Mg3HgS4 [Cmmm] / PET-OMat-S (machine-learned potential) / unit cell volume (16 atoms) 303.9 Å³
Ba₃P₂O₂Se₆ [No. 164] / PBEsol / unit-cell volume (13 atoms) 347.6 Å³
LiDyO2 [P21/c] / r2SCAN / unit-cell volume 207.0 Å³ / number of formula units Z 4
MgBeO₂ [No. 122] / r2SCAN / conventional cell volume 144.5 Å³ / number of formula units Z 4
RbMo₃Te₃ [No. 176] / r2SCAN+rVV10 / unit cell volume (14 atoms) 386.0 Å³
Zn₃SiGe₂C₃S₃ [No. 159] / PBEsol / cell volume V (Z = 2) 350.1 Å³
CoSn₈ [No. 189] / r2SCAN+rVV10 / unit cell volume 222.5 Å³ / number of atoms in the cell 9
Nb₆Ag₃Hg [No. 38] / HSE06 / unit cell volume 358.8 Å³ / number of atoms in the cell 20